Simulation summary

| Formula | Space group | Case | experiment | Theory | Remark | Result |
|---|---|---|---|---|---|---|
| Br₂CSc₂ | P-3m1 | - | - | r2SCAN+rVV10 | - | theoretical min. direct gap 1.43 eV |
| cubic K₂O₃Sn₂ | - | - | K2O3Sn2 (rhombohedral, R-3m): density 3.98 g/cm³ | r2SCAN+rVV10 | - | mass per unit volume 4.26 g/cm³; E_hull (compound itself excluded from the hull) -50 meV atom⁻¹; atomisation energy per atom 4.11 eV/atom |
| CoF₆Mg | R-3 | - | - | r2SCAN+U | - | bulk modulus K 41 GPa |
| Al₃LaPt₄ | R-3m | (11-20) biaxial strain, ε = +1.5% | - | DFT-PBEsol | - | minimum optical phonon frequency ω_min at the Γ point (imaginary modes negative) 62.59 cm-1 |
| AlCuFeTi | F-43m | - | - | DFT-r2SCAN | - | distance between the nearest iron and aluminum atoms 2.58 Å; distance between the nearest titanium and copper atoms 2.58 Å; distance between the nearest titanium and iron atoms 2.58 Å |
| La₂O₆Te | P2₁2₁2₁ | - | - | DFT-r2SCAN | - | ΔE_hull 0.0 meV atom⁻¹; atomisation energy per atom 5.76 eV/atom; mass per unit volume 6.11 g/cm³; formation energy E_f calculated with spin–orbit coupling (SOC) -2.734 eV/atom |
| ZnP2 | Pna21 | - | ZnP2 (α, P41212): Debye temperature 465 K | DFT-r2SCAN | - | B/G 1.62; longitudinal elastic wave velocity (vl) 6.26 km s⁻¹; shear sound velocity 3.64 km s⁻¹; Debye sound velocity vD 4.04 km s⁻¹; characteristic Debye temperature Θ 446 K; lower limit of lattice thermal conductivity 1.0 W/(m·K) |
| Be₂Se₃Zn | Cc | Li_Be defect, Wyckoff position 4a at (0.0, 0.25, 0.5), chemical potentials most favourable to the defect | - | r2SCAN with HSE06 band edges | - | formation energy E_f of the defect with charge 0 for a Fermi level at the top of the valence band 1.43 eV; formation energy E_f of the defect with charge -1 for a Fermi level at the top of the valence band 1.53 eV |
| GaLaNi | Pnma | - | - | DFT-r2SCAN | - | total magnetic moment per atom 0.00 μB per atom |
| CoGa₃Ni₂ | P4/mmm | 4 GPa | - | r2SCAN+rVV10 | - | DOS near EF (about ±0.2 eV) 0.464 states/eV per atom |
| Li2BeSiO4 | C2221 | (110) surface | - | DFT-r2SCAN | - | VBM depth below vacuum 6.72 eV |
| IrTa | Pmma | Pt_Ta defect (site 2 of 2), on 1 of 12 sublattice sites | - | DFT-HSE06 | - | DOS near EF (about ±0.4 eV) 0.521 states/eV per atom |
| Ca₂GePd₂ | Fdd2 | electrons | - | r2SCAN with spin–orbit coupling | The undoped crystal's own electrons and holes change the coefficient by 10 μV/K or more up to 10²¹ per cm³ at 300 K, up to 10²¹ at 600 K and up to 10²¹ at 900 K, and the second set's often at heavier doping and lower temperature too. Those values hang on the overlap, and on giving electrons and holes the same relaxation time. HSE06 gives these bands no gap | absolute Seebeck coefficient S(T = 300 K) at doping level N = 1e+18 cm⁻³ -12 μV K⁻¹; absolute Seebeck coefficient S(T = 300 K) at doping level N = 1e+19 cm⁻³ -12 μV K⁻¹; absolute Seebeck coefficient S(T = 300 K) at doping level N = 1e+20 cm⁻³ -15 μV K⁻¹; absolute Seebeck coefficient S(T = 300 K) at doping level N = 1e+21 cm⁻³ -26 μV K⁻¹ |
| Cd₃HgSeTe₃ | P3m1 | - | - | DFT-r2SCAN | - | lattice parameter along the a axis 4.568 Å; unit-cell parameter c 14.93 Å |
| Cu₂Lu₂O₂SSe | P4mm | - | - | DFT-r2SCAN | - | average Bader volume of Lu 12.8 Å^3; average Bader volume of Cu 12.5 Å^3; average Bader volume of O 11.8 Å^3; average Bader volume of Se 25.8 Å^3; average Bader volume of S 21.6 Å^3 |
| Ta₂O₅(110) with a Cu(001) overlayer | - | - | - | r2SCAN+rVV10 with HSE06 band edges | - | n-type SBH 1.74 eV |
| N₂Ti₃ | C2/m | - | - | DFT-r2SCAN | - | total magnetic moment per atom 0.00 μB per atom |
| beta-cristobalite-type GeO₂ | I-42d | - | GeO2 (rutile, P42/mnm): band gap 4.6 eV | DFT-PBEsol | - | theoretical min. direct gap 3.908 eV |
| TaWCrMn | F-43m | - | - | DFT-r2SCAN | - | avg. Bader charge (Ta) 0.78 e; avg. Bader charge (W) -0.33 e; avg. Bader charge (Cr) -0.01 e; avg. Bader charge (Mn) -0.44 e |
| CdPbSe₄Sn₂ | C2/m | - | - | DFT-HSE06 | - | theoretical band-gap energy 0.74 eV |
| La2ZnRuO6 | R-3 | - | - | DFT-HSE06 | - | theoretical min. direct gap 2.08 eV |
| As₂Rb₂Sn | Ibam | absolute temperature 300 K | - | r2SCAN+rVV10 | - | percentage ratio of third-order to harmonic forces under classical thermal sampling 22; 100 × τ_4ph⁻¹/τ_total⁻¹ for heat-carrying modes 15; wave-like tunneling share of κL in percent 12 |
| RhB | Pnma | - | - | DFT-r2SCAN | - | avg. Bader charge (Rh) -0.05 e; avg. Bader charge (B) 0.05 e |
| Nb4BC2 | Cmcm | - | - | DFT-r2SCAN | - | real permittivity ε′ at 633 nm -1.2; ε2 at 633 nm 24 |